DFT results

PbSb2Te4 in R-3m, #166 / r2SCAN+rVV10 / upper limit of the phonon spectrum: 166 cm⁻¹ / average phonon frequency: 84 cm⁻¹ / Debye temperature from the mean lattice vibrational frequency: 161 K / widest phononic band gap: 0 cm⁻¹ / vibrational zero-point energy: 15.6 meV/atom / constant-volume specific heat (Cv, 298 K): 0.179 J/g·K
AsAuSr2 in Fm-3m, #225 / r2SCAN+rVV10 / upper limit of the phonon spectrum: 167 cm⁻¹ / highest zone-centre LO frequency: 164 cm⁻¹ / average phonon frequency: 94 cm⁻¹ / Debye temperature from the mean lattice vibrational frequency: 180 K / widest phononic band gap: 13 cm⁻¹ / vibrational zero-point energy: 17.4 meV/atom
N4TaTi4 in I4/m, #87 / DFT (r2SCAN) / upper limit of the phonon spectrum: 628 cm⁻¹ / average phonon frequency: 378 cm⁻¹ / Debye temperature from the mean lattice vibrational frequency: 726 K / widest phononic band gap: 149 cm⁻¹ / vibrational zero-point energy: 70.4 meV/atom / constant-volume specific heat (Cv, 298 K): 0.391 J/g·K
Cu2F6In in Pnnm, #58 / DFT (r2SCAN) (remark: may be too low, without LO-TO splitting) / upper limit of the phonon spectrum: 506 cm⁻¹
CsF6Ga3O6Se2 in P63mc, #186 / DFT (r2SCAN) / upper limit of the phonon spectrum: 898 cm⁻¹ / highest zone-centre LO frequency: 898 cm⁻¹ / average phonon frequency: 330 cm⁻¹ / Debye temperature from the mean lattice vibrational frequency: 633 K / widest phononic band gap: 218 cm⁻¹ / vibrational zero-point energy: 61.3 meV/atom
Br3FeTl in Pnma, #62 / r2SCAN+U+rVV10 / upper limit of the phonon spectrum: 229 cm⁻¹ / highest zone-centre LO frequency: 229 cm⁻¹ / average phonon frequency: 99 cm⁻¹ / Debye temperature from the mean lattice vibrational frequency: 191 K / widest phononic band gap: 16 cm⁻¹ / vibrational zero-point energy: 18.5 meV/atom
Fe2C2N3H3F5 in C2/c / DFT (r2SCAN) / upper limit of the phonon spectrum: 3324 cm⁻¹ / average phonon frequency: 723 cm⁻¹ / Debye temperature from the mean lattice vibrational frequency: 1387 K / widest phononic band gap: 1723 cm⁻¹ / vibrational zero-point energy: 134.5 meV/atom / constant-volume specific heat (Cv, 298 K): 0.804 J/g·K
CuLuO2 in R-3m, #166 / DFT (r2SCAN) / upper limit of the phonon spectrum: 742 cm⁻¹ / highest zone-centre LO frequency: 722 cm⁻¹ / average phonon frequency: 297 cm⁻¹ / Debye temperature from the mean lattice vibrational frequency: 569 K / widest phononic band gap: 116 cm⁻¹ / vibrational zero-point energy: 55.2 meV/atom
AlLaO4Sr in I4mm, #107 / DFT (r2SCAN) / upper limit of the phonon spectrum: 743 cm⁻¹ / highest zone-centre LO frequency: 714 cm⁻¹ / average phonon frequency: 333 cm⁻¹ / Debye temperature from the mean lattice vibrational frequency: 638 K / widest phononic band gap: 0 cm⁻¹ / vibrational zero-point energy: 61.9 meV/atom
CuZn2F6 in P21/c / DFT (r2SCAN) / upper limit of the phonon spectrum: 539 cm⁻¹ / highest zone-centre LO frequency: 539 cm⁻¹ / average phonon frequency: 258 cm⁻¹ / Debye temperature from the mean lattice vibrational frequency: 496 K / widest phononic band gap: 0 cm⁻¹ / vibrational zero-point energy: 48.0 meV/atom
Ag3NO3Se in R3c, #161 / DFT (r2SCAN) / upper limit of the phonon spectrum: 794 cm⁻¹ / highest zone-centre LO frequency: 794 cm⁻¹ / average phonon frequency: 290 cm⁻¹ / Debye temperature from the mean lattice vibrational frequency: 556 K / widest phononic band gap: 216 cm⁻¹ / vibrational zero-point energy: 53.9 meV/atom
higher manganese silicide Mn4Si7 / DFT (r2SCAN) (remark: may be too low, without LO-TO splitting) / upper limit of the phonon spectrum: 545 cm⁻¹
CdMn7O12 in Im-3 / r2SCAN+U (remark: may be too low, without LO-TO splitting) / upper limit of the phonon spectrum: 593 cm⁻¹
AsF6Tl in R-3, #148 / DFT (r2SCAN) / upper limit of the phonon spectrum: 720 cm⁻¹ / highest zone-centre LO frequency: 720 cm⁻¹ / average phonon frequency: 302 cm⁻¹ / Debye temperature from the mean lattice vibrational frequency: 579 K / widest phononic band gap: 138 cm⁻¹ / vibrational zero-point energy: 56.1 meV/atom
W3MoSe2S6 in P3m1 / r2SCAN+rVV10 / upper limit of the phonon spectrum: 468 cm⁻¹ / highest zone-centre LO frequency: 468 cm⁻¹ / average phonon frequency: 263 cm⁻¹ / Debye temperature from the mean lattice vibrational frequency: 504 K / widest phononic band gap: 0 cm⁻¹ / vibrational zero-point energy: 48.8 meV/atom
PbSnTe2 in R3m, #160 / r2SCAN+rVV10 / upper limit of the phonon spectrum: 145 cm⁻¹ / highest zone-centre LO frequency: 143 cm⁻¹ / average phonon frequency: 78 cm⁻¹ / Debye temperature from the mean lattice vibrational frequency: 149 K / widest phononic band gap: 0 cm⁻¹ / vibrational zero-point energy: 14.4 meV/atom [observed: Pb0.50Sn0.50Te (alloy, NaCl structure, Fm-3m): Debye temperature 181.7 K (from elastic constants, from room-temperature elastic constants)]
NiPRh in P4/nmm, #129 / DFT (r2SCAN) / upper limit of the phonon spectrum: 479 cm⁻¹ / average phonon frequency: 233 cm⁻¹ / Debye temperature from the mean lattice vibrational frequency: 446 K / widest phononic band gap: 39 cm⁻¹ / vibrational zero-point energy: 43.3 meV/atom / constant-volume specific heat (Cv, 298 K): 0.345 J/g·K
CuAu-ordered AlCuS2 / DFT (r2SCAN) / upper limit of the phonon spectrum: 506 cm⁻¹ / highest zone-centre LO frequency: 503 cm⁻¹ / average phonon frequency: 252 cm⁻¹ / Debye temperature from the mean lattice vibrational frequency: 483 K / widest phononic band gap: 49 cm⁻¹ / vibrational zero-point energy: 46.8 meV/atom
BaCaMnTe3 in Pnma / r2SCAN+rVV10 / upper limit of the phonon spectrum: 224 cm⁻¹ / average phonon frequency: 105 cm⁻¹ / Debye temperature from the mean lattice vibrational frequency: 202 K / widest phononic band gap: 34 cm⁻¹ / vibrational zero-point energy: 19.6 meV/atom / constant-volume specific heat (Cv, 298 K): 0.237 J/g·K
anti-Th3P4-type Bi3Pr4 / r2SCAN+rVV10 / upper limit of the phonon spectrum: 127 cm⁻¹ / average phonon frequency: 86 cm⁻¹ / Debye temperature from the mean lattice vibrational frequency: 164 K / widest phononic band gap: 7 cm⁻¹ / vibrational zero-point energy: 15.9 meV/atom / constant-volume specific heat (Cv, 298 K): 0.144 J/g·K
MnSn2O6 in P42/mnm / r2SCAN+U / upper limit of the phonon spectrum: 771 cm⁻¹ / average phonon frequency: 400 cm⁻¹ / Debye temperature from the mean lattice vibrational frequency: 768 K / widest phononic band gap: 70 cm⁻¹ / vibrational zero-point energy: 74.5 meV/atom / constant-volume specific heat (Cv, 298 K): 0.419 J/g·K
Ba3GeO5 in P4/ncc, #130 / DFT (r2SCAN) / upper limit of the phonon spectrum: 769 cm⁻¹ / average phonon frequency: 262 cm⁻¹ / Debye temperature from the mean lattice vibrational frequency: 502 K / widest phononic band gap: 276 cm⁻¹ / vibrational zero-point energy: 48.6 meV/atom / constant-volume specific heat (Cv, 298 K): 0.336 J/g·K
AgAlTe4Zn2 in I-42m, #121 / r2SCAN+rVV10 / upper limit of the phonon spectrum: 330 cm⁻¹ / highest zone-centre LO frequency: 330 cm⁻¹ / average phonon frequency: 137 cm⁻¹ / Debye temperature from the mean lattice vibrational frequency: 262 K / widest phononic band gap: 114 cm⁻¹ / vibrational zero-point energy: 25.4 meV/atom
Ba2O9P2V in C2/c, #15 / r2SCAN+U / upper limit of the phonon spectrum: 1141 cm⁻¹ / highest zone-centre LO frequency: 1135 cm⁻¹ / average phonon frequency: 442 cm⁻¹ / Debye temperature from the mean lattice vibrational frequency: 847 K / widest phononic band gap: 253 cm⁻¹ / vibrational zero-point energy: 82.1 meV/atom